Simulation summary

Crystal  Symmetry  Case  Method  Remark  Result
NaPb$_{2}$OsO$_{6}$  P2$_{1}$/c  -  DFT (r2SCAN)  -  calculated band gap with spin-orbit coupling 0.00 eV
YMnRuC$_{2}$  I$\bar{4}$m2  neutral $\mathrm{V_{Ru}}$ defect, 25-atom supercell  HSE12  doubtful  net spin moment of the cell 12.06 μB
RhPtNiGa  F$\bar{4}$3m  -  hybrid DFT (HSE06)  -  density of states within about 0.2 eV of the Fermi level 0.672 states/eV per atom; spin polarisation near the Fermi level -83.73 %; largest spin moment on one atom 1.115 μB
Fe$_{4}$CoAl$_{2}$(0001)  R$\bar{3}$m  -  DFT (r2SCAN)  -  surface energy 2.17 J/m²
BaCaPb  Pnma  -  DFT (r2SCAN)  -  mean on site force constant (Ba) 40 N/m; mean on site force constant (Ca) 52 N/m; mean on site force constant (Pb) 52 N/m
HgGaSbTe  Pmn2$_{1}$  -  the study of doping limits (r²SCAN, against HSE06's band edges)  -  p-type doping limit above the valence-band top 0.00 eV
W4Nb3Mo  Cm  -  r²SCAN+D3(BJ)  -  density of states within about 0.2 eV of the Fermi level 0.454 states/eV per atom
Pb$_{2}$LaSbO$_{6}$  R$\bar{3}$  -  DFT (r2SCAN)  -  energy above hull 42 meV/atom; cohesive energy 4.92 eV/atom; density 8.19 g/cm³; formation energy with spin-orbit coupling -1.941 eV/atom